formula; space group; functional; result
orthorhombic Fe7Zn2O12; #44; r2SCAN+U; net magnetic moment 26.00 μB/formula unit
NaAlSi8(CN2)6N8; P2; PBE0; total spin moment 0.00 μB per formula unit